{"formula": "Sr3LaCd4", "sg": "Im-3m", "xc": "r²SCAN", "E_form [eV per atom]": -0.36}
{"formula": "ScNi2Zn", "sg": "No. 225", "xc": "r²SCAN", "E_form [eV per atom]": -0.40}